DFT results

formula, symmetry, functional, cell volume [Å³], number of atoms in the cell, volume per atom [Å³]
Fe6BSi2, P-62m, r²SCAN, 96.36, 9, 10.71